Simulation summary

compound; space group; method; r2SCAN isobaric heat capacity at 300 K [J/(mol K)]; experimental value
BaCuSn3; I4mm, #107; r2SCAN+rVV10, quasi-harmonic to first order, at constant pressure, with the electrons' part, if any; 126.0; -
Cr4SnSe8; F-43m, #216; r2SCAN, quasi-harmonic to first order, at constant pressure, with the electrons' part, if any; 308; -
ZnCo2O4; P4_122, #91; r2SCAN, quasi-harmonic to first order, at constant pressure, with the electrons' part, if any; 133.7; -
YThB5; P2_1/c, #14; r2SCAN, quasi-harmonic to first order, at constant pressure, with the electrons' part, if any; 116.9; -
Sc2WO6; P42/mnm; r2SCAN, quasi-harmonic to first order, at constant pressure, with the electrons' part, if any; 170.1; -
Ca2NiRh4B4; Fmmm, #69; r2SCAN, quasi-harmonic to first order, at constant pressure, with the electrons' part, if any; 230; -
TiRhSi; Pnma, #62; r2SCAN, quasi-harmonic to first order, at constant pressure, with the electrons' part, if any; 69.0; -
HfN; R-3m, #166; r2SCAN, quasi-harmonic to first order, at constant pressure, with the electrons' part, if any; 40.2; HfN (Fm-3m): heat capacity 40.4 J/(mol K)